{"formula": "Ag₃PO₄", "sg": "I4̄2m, no. 121", "xc": "HSE", "calculated band gap [eV]": 1.7}
{"formula": "AlTeBr", "sg": "C2/m", "xc": "r2SCAN+rVV10", "calculated band gap [eV]": 2.5}
{"formula": "KSb₅S₈", "sg": "Pc, no. 7", "case": "geometry: r2SCAN-rVV10", "xc": "DD-RSH-CAM with r2SCAN's spin-orbit coupling", "calculated band gap [eV]": 2.3, "experiment": "optical gap = 1.82 eV (crystalline)"}
{"formula": "(100)-oriented Ru₅Pt₄ surface", "sg": "I4/mmm, no. 139", "case": "8.1 Å thick film", "xc": "GGA-PBEsol", "calculated band gap [eV]": 0.0}